Calculated properties

We ran HSEsol on Ag8In8OTe15 [C2] and found that its density is 6.14 g/cm³ and its energy above competing phases is 56 meV/atom. We ran r2SCAN+rVV10 on gamma-glycine (C2H5O2N) and found that its density is 1.67 g/cm³, its energy above competing phases is 89 meV/atom and its cohesive energy is 4.39 eV/atom. When the nickel sulfide Ni15S32 [R-3] is calculated with r2SCAN, the density is 4.34 g/cm³, the energy above competing phases is 5 meV/atom, the cohesive energy is 3.90 eV/atom and the states at Fermi level is 0.08 per eV per atom. We ran r2SCAN on Sr4PdPt4Cd [C2/m] and found that its density is 9.37 g/cm³, its cohesive energy is 4.32 eV/atom and its states at Fermi level is 0.369 per eV per atom. When In4Mg2SeS7 [Cm] is calculated with r2SCAN+rVV10, the density is 4.29 g/cm³, the energy above competing phases is 10 meV/atom and the cohesive energy is 3.78 eV/atom. When intermetallic Sc2Ru4GaTl [P4/mmm] is calculated with r2SCAN, the density is 10.03 g/cm³, the mean distance to the nearest neighbour is 2.709 Å, the lattice constant a is 4.483 Å, the lattice constant c is 6.332 Å and the mean distance from the Tl site to its 8 nearest neighbours is 2.821 Å. When Zr2CoRu [Fm-3m] is calculated with r2SCAN, the density is 8.35 g/cm³, the energy above competing phases is 25 meV/atom, the cohesive energy is 6.09 eV/atom and the states at Fermi level is 0.41 per eV per atom. When the barium copper silver antimonide Ba2CuAgSb2 [P-6m2] (1:1 superlattice) is calculated with r2SCAN, the density is 6.226 g/cm³, the mean distance to the nearest neighbour is 3.027 Å, the lattice constant a is 4.745 Å, the lattice constant c is 9.433 Å, the mean distance from Cu to its 3 nearest neighbours is 2.739 Å and the mean distance from Ag to its 3 nearest neighbours is 2.739 Å. We ran r2SCAN on CsCl-type FeTi and found that its density is 6.80 g/cm³, its energy above competing phases is -47 meV/atom, its cohesive energy is 4.90 eV/atom and its states at Fermi level is 0.18 per eV per atom. As measured, FeTi (Pm-3m) has a density of 6.5 g/cm³ (CsCl type). We ran r2SCAN+rVV10 on the copper nickel tungsten sulfide Cu2NiWS6 [P2/c] and found that its density is 5.58 g/cm³, its energy above competing phases is 181 meV/atom, its cohesive energy is 4.35 eV/atom and its states at Fermi level is 0.41 per eV per atom. We ran r2SCAN on intermetallic La4RuCuAu2 [Pmm2] and found that its density is 8.826 g/cm³, its lattice constant a is 4.092 Å, its lattice constant b is 4.702 Å, its lattice constant c is 10.89 Å and its mean distance from Au to its 2 nearest neighbours is 2.984 Å. We ran r2SCAN+U+rVV10 on the barium manganese scandium sulfide BaMnSc2S5 [P2_1/m] and found that its density is 3.53 g/cm³ and its energy above competing phases is 22 meV/atom. We ran r2SCAN on Hg4Se3S [P3_221] and found that its density is 8.13 g/cm³, its energy above competing phases is 4 meV/atom and its cohesive energy is 1.80 eV/atom. We ran r2SCAN on intermetallic CeIn3 [Pm-3m] and found that its density is 7.77 g/cm³, its energy above competing phases is -48 meV/atom and its cohesive energy is 3.33 eV/atom. When CdBeTe2 [I-42d] is calculated with r2SCAN+rVV10, the density is 5.61 g/cm³, the energy above competing phases is 17 meV/atom and the cohesive energy is 3.01 eV/atom. We ran r2SCAN on Ba3Y2Ag2O5Te2 [Cmc21] and found that its density is 6.33 g/cm³, its energy above competing phases is 25 meV/atom and its cohesive energy is 5.31 eV/atom. We ran rev-vdW-DF2 on matlockite-type BiOI and found that its density is 7.85 g/cm³ and its energy above competing phases is -54 meV/atom. When it is measured, the density is 7.92 g/cm³. We ran r2SCAN+rVV10 on amorphous Si23.9B11.3O64.8 (remark: a learned potential made the glass) and found that its density is 2.133 g/cm³, its Young's modulus is 51.257 GPa, its mean coordination of the cations is 3.675, its mean bond length is 1.554 Å and its formation energy is -2.835 eV/atom. We ran r2SCAN on the titanium tin oxide Ti4SnO10 [P-1] and found that its density is 4.83 g/cm³, its energy above competing phases is 30 meV/atom and its cohesive energy is 6.36 eV/atom. When GeV4Se8 [I-4m2] is calculated with r2SCAN, the density is 5.38 g/cm³. In the lab, GeV4Se8 (cubic, F-43m) shows a density of 5.787 g/cm³ (calculated from X-ray cell). When Sc2Ge2O7 [P2_1/c] is calculated with r2SCAN, the density is 4.24 g/cm³, the energy above competing phases is 26 meV/atom and the cohesive energy is 5.96 eV/atom. We ran r2SCAN+D3(BJ) on SnZrSe2Te2 [P-3m1] and found that its density is 5.909 g/cm³, its mean distance to the nearest neighbour is 2.815 Å, its lattice constant a is 3.934 Å, its lattice constant c is 13.07 Å and its mean distance from the Sn site to its 6 nearest neighbours is 2.905 Å. When intermetallic Na7Ca2Pd [Cmcm] is calculated with r2SCAN, the density is 1.64 g/cm³, the energy above competing phases is 25 meV/atom, the cohesive energy is 1.72 eV/atom and the states at Fermi level is 0.49 per eV per atom. When CuCaTeF [P4/nmm] is calculated with r2SCAN, the density is 5.52 g/cm³, the energy above competing phases is 49 meV/atom and the cohesive energy is 4.33 eV/atom. We ran r2SCAN+rVV10 on amorphous Zr28.5Ga5.8O65.7 (remark: a learned potential made the glass) and found that its density is 5.523 g/cm³, its Young's modulus is 138.064 GPa, its mean coordination of the cations is 6.220, its mean bond length is 2.104 Å and its formation energy is -3.412 eV/atom. When the zirconium oxide Zr2O [P-31m] is calculated with r2SCAN, the density is 6.91 g/cm³, the energy above competing phases is -3 meV/atom, the cohesive energy is 6.71 eV/atom and the states at Fermi level is 0.34 per eV per atom. When YScZn [P4/nmm] is calculated with r2SCAN+rVV10, the density is 4.76 g/cm³, the energy above competing phases is 37 meV/atom, the cohesive energy is 3.66 eV/atom and the states at Fermi level is 0.75 per eV per atom. We ran r2SCAN on α-Hg3K2Ge2S8 and found that its density is 4.52 g/cm³, its energy above competing phases is -19 meV/atom and its cohesive energy is 2.96 eV/atom. Experimentally, Hg3K2Ge2S8 (Aea2) has a density of 4.674 g/cm³ (α, orthorhombic, from X-ray cell). We ran r2SCAN on the barium strontium germanide Ba3Sr4Ge13 [P2_1/m] and found that its density is 5.27 g/cm³, its energy above competing phases is 23 meV/atom, its cohesive energy is 3.78 eV/atom and its states at Fermi level is 0.11 per eV per atom. When the aluminum boride AlB8 [P-3m1] is calculated with r2SCAN, the density is 2.66 g/cm³, the energy above competing phases is 298 meV/atom, the cohesive energy is 5.64 eV/atom and the states at Fermi level is 0.12 per eV per atom. When amorphous SbSeS (atomic ratio Sb:Se:S = 25:44:31) is calculated with r2SCAN+rVV10 (remark: a learned potential made the glass), the density is 4.30 g/cm³. When amorphous As35Te53S12 is calculated with r2SCAN+rVV10 (remark: a learned potential made the glass), the density is 5.07 g/cm³.